orthorhombic RhTiAs [No. 62] by r²SCAN (remark: without LO-TO splitting) → highest zone-center phonon frequency 309 cm-1
non-crystalline Fe0.71B0.22C0.07 by r²SCAN (remark: a learned potential made the glass) → density 7.17 g/cm³
glassy As0.32Se0.31S0.19Ge0.18 by r²SCAN (remark: a learned potential made the glass) → static dielectric constant 9.218
orthorhombic MnSr3As3 [No. 62], evaluated at temperature T = 300 K by r2SCAN+rVV10 → frequency below which heat is carried (50%) 43 cm-1, frequency below which heat is carried (90%) 96 cm-1
tetragonal AlRuY2 [No. 123] by r²SCAN → field gradient Vzz (Al) -0.14 ×10²¹ V/m², field gradient's asymmetry (Al) 0.00, quadrupole coupling size (Al) 0.485 MHz, highest NQR line (Al) 0.145 MHz
trigonal Zn2SeTe [No. 156], external pressure of 0.5 GPa by PET-MAD-S 1.6+D3(BJ) (machine-learned potential) → volume 24.9 Å³/atom
orthorhombic Pd3Rb2S4 [No. 69], p-type carriers by r2SCAN+SOC (remark: The undoped crystal's own electrons and holes change the coefficient by 10 μV/K or more up to 10¹⁸ per cm³ at 900 K, and the second set's often at heavier doping and lower temperature too. Those values hang on the gap, and on giving electrons and holes the same relaxation time. r2SCAN usually makes a gap too narrow. HSE06 gives these bands a gap of 2.20 eV) → Seebeck coefficient at 600 K (doping 1e+18 per cm³) 763 μV/K, Seebeck coefficient at 600 K (doping 1e+19 per cm³) 565 μV/K, Seebeck coefficient at 600 K (doping 1e+20 per cm³) 369 μV/K, Seebeck coefficient at 600 K (doping 1e+21 per cm³) 183 μV/K
monoclinic CrScNa2Se4 [No. 10], Cd replacing Cr (CdCr), sublattice concentration 1/4 by r2SCAN+rVV10 (remark: doubtful: the moment doesn't fit the electron count, so bands are partly filled on this k-mesh) → calculated widest gap near the Fermi level 1.059 eV, calculated gap between filled and empty levels 0.000 eV